First-principles data

Task: estimate the r2SCAN result for Pt3Ge2 (Cmcm).
Answer: unscreened free-electron (Drude) plasma energy 5.30 eV, smallest eigenvalue of the unscreened plasma frequency tensor 4.48 eV, lowest plasmon energy 18.88 eV, −ε_1/ε_2 at 633 nm 0.15, solar absorptivity of the opaque material 41 % and daylight transmission at 10 nm thickness 27 %

Task: estimate the r2SCAN result for Ni5CuSi3 (P6_3/mcm, No. 193).
Answer: unscreened free-electron (Drude) plasma energy 4.93 eV, smallest eigenvalue of the unscreened plasma frequency tensor 4.69 eV, lowest plasmon energy 19.36 eV, −ε_1/ε_2 at 633 nm 0.05, solar absorptivity of the opaque material 43 % and daylight transmission at 10 nm thickness 35 %

Task: estimate the r2SCAN result for Zr4Rh2N (Fd-3m).
Answer: unscreened free-electron (Drude) plasma energy 2.00 eV, solar absorptivity of the opaque material 45 %, daylight transmission at 10 nm thickness 29 % and interband ε_2 averaged over 800–2500 nm 42

Q: What does r2SCAN give for LaNiAl (Pnma)?
A: The unscreened free-electron (Drude) plasma energy is 2.20 eV, the smallest eigenvalue of the unscreened plasma frequency tensor is 1.67 eV, the lowest plasmon energy is 13.21 eV, the −ε_1/ε_2 at 633 nm is 0.04, the solar absorptivity of the opaque material is 41 % and the daylight transmission at 10 nm thickness is 21 %.